{"compound": "MgAg2Cd", "space_group": "Fm-3m", "method": "r2SCAN", "ε′(633 nm)": -7.2, "absorptive part ε2 of the complex permittivity for 633 nm light": 4.1}